According to r²SCAN with HSE06's shift, amorphous Ge12Se54S34 (remark: a learned potential made the glass; this method failed a lab check: Tauc gap, between like materials) has a calculated Tauc gap of 1.773 eV.

At the r²SCAN with HSE06's shift level, non-crystalline Ge$_{36}$In$_5$Se$_{59}$ (remark: a learned potential made the glass; this method failed a lab check: Tauc gap, between like materials) shows a calculated Tauc gap of 1.324 eV.

According to r²SCAN with HSE06's shift, amorphous Si79Al13P8 oxide (remark: a learned potential made the glass) has a calculated Tauc gap of 7.365 eV and a refractive index at 633 nm of 1.492.

At the r²SCAN with HSE06's shift level, amorphous Zr72Lu15Si13 oxide (remark: a learned potential made the glass) shows a calculated Tauc gap of 5.191 eV and a refractive index at 633 nm of 2.067.

According to r²SCAN with HSE06's shift, non-crystalline La$_2$O$_3$-ZrO$_2$ (48.5 mol% ZrO$_2$, balance La$_2$O$_3$) (remark: a learned potential made the glass) has a calculated Tauc gap of 5.106 eV and a refractive index at 633 nm of 2.090.

At the r²SCAN with HSE06's shift level, non-crystalline P$_8$Se$_{92}$ (remark: a learned potential made the glass; this method failed a lab check: Tauc gap, between like materials) shows a calculated Tauc gap of 1.503 eV.

At the r²SCAN with HSE06's shift level, amorphous Hf72Al20La8 oxide (remark: a learned potential made the glass) shows a calculated Tauc gap of 5.581 eV and a refractive index at 633 nm of 2.019.

At the r²SCAN with HSE06's shift level, non-crystalline Ge$_{30}$Se$_{27}$Te$_{43}$ (remark: a learned potential made the glass; this method failed a lab check: Tauc gap, between like materials) shows a calculated Tauc gap of 0.788 eV.

At the r²SCAN with HSE06's shift level, non-crystalline Sb$_{46}$Se$_{15}$Te$_{39}$ (remark: a learned potential made the glass; this method failed a lab check: Tauc gap, between like materials) shows a calculated Tauc gap of 0.675 eV.